DFT (r2SCAN) run on Cd1 Co1 F4 (space group I4_1/a) finished: M_tot = 0.00 μB per formula unit
DFT (PBEsol) run on Co2 Fe1 Mg4 (space group I4/mmm) (remark: another spin order may be lower) finished: total magnetic moment = 3.43 μB/formula unit
DFT (PBEsol) run on ScMn6Sn4Ge2 (space group P6/mmm) (remark: other calculations of this phase find no net moment) finished: total spin moment = 12.13 μB/formula unit
HSE06+D3 run on Ca1 S2 Sn1 (space group P2_1/m) finished: magnetic moment = 0.00 μB per formula unit